Computed values

With PBEsol+DMFT, we obtain for Ti$_2$CoP (Amm2) a γ$_{el}$ of 15.636 mJ/(mol K²).
Calculations on TiV$_2$O$_6$ (Cm) with r2SCAN+U yield a phonon contribution to the entropy (T = 50 K) of 4.5 J/(mol K), a phonon contribution to the entropy (T = 100 K) of 25.2 J/(mol K), a phonon contribution to the entropy (T = 200 K) of 85.5 J/(mol K), a phonon contribution to the entropy (T = 298 K) of 142.2 J/(mol K), a phonon contribution to the entropy (T = 600 K) of 272.7 J/(mol K) and a phonon contribution to the entropy (T = 1000 K) of 380.7 J/(mol K).
With r²SCAN, we obtain for La$_6$YIn$_2$ (C2/m) a formation energy relative to the convex hull of 64 meV/atom, a cohesion energy of 3.90 eV/atom, a DOS at E$_F$ of 0.90 per eV per atom, a band-structure Sommerfeld coefficient γ$_{band}$ of 18.99 mJ/(mol K²) and a crystal density of 6.43 g/cm³.
With r²SCAN, we obtain for the Ag$_9$In$_4$-based alloy with site fractions of 14/36 Pt on the Ag sublattice and 5/16 Sb on the In sublattice (remark: it fails the test of stability) a (V$_{compound}$ − V$_{elements}$)/V$_{elements}$ of -7.89 %, a heat of formation (ΔH$_{form}$) of -0.218 eV/atom and an energy above competing phases of 0.11 eV/atom.
Calculations on Ca5Au6Ga4 (Cm) with r²SCAN yield a formation energy relative to the convex hull of 0.0 meV/atom, a cohesion energy of 3.59 eV/atom, a DOS at E$_F$ of 0.46 per eV per atom, a band-structure Sommerfeld coefficient γ$_{band}$ of 16.1 mJ/(mol K²), a crystal density of 8.53 g/cm³ and a heat of formation with spin-orbit effects included of -0.787 eV/atom.
Calculations on PdAu (C2/m) with PBEsol+DMFT yield a γ$_{el}$ of 1.582 mJ/(mol K²).
Calculations on Sc$_6$SnSb$_5$ (C2/m) with r2SCAN+rVV10 yield a formation energy relative to the convex hull of 47 meV/atom, a cohesion energy of 4.58 eV/atom, a DOS at E$_F$ of 0.22 per eV per atom, a band-structure Sommerfeld coefficient γ$_{band}$ of 6.1 mJ/(mol K²), a crystal density of 5.48 g/cm³ and a heat of formation with spin-orbit effects included of -1.022 eV/atom.
With PBEsol+DMFT, we obtain for Sr$_4$CoAu (P4/mmm) a γ$_{el}$ of 4.608 mJ/(mol K²).